First-principles data

Pd5AuTe in P4/mmm, #123 was studied in r2SCAN meta-GGA, where its second-order elastic constant C11 equals 179 GPa, its second-order elastic constant C12 equals 128 GPa, its second-order elastic constant C13 equals 135 GPa, its second-order elastic constant C33 equals 184 GPa, its second-order elastic constant C44 equals 57.3 GPa and its second-order elastic constant C66 equals 51.2 GPa.
Within r2SCAN meta-GGA, alpha-alane (AlH3) is found to have a second-order elastic constant C11 of 89.2 GPa, a second-order elastic constant C12 of -13.3 GPa, a second-order elastic constant C13 of 21.7 GPa, a second-order elastic constant C33 of 128 GPa, a second-order elastic constant C44 of 59.6 GPa and a second-order elastic constant C14 of -18.7 GPa.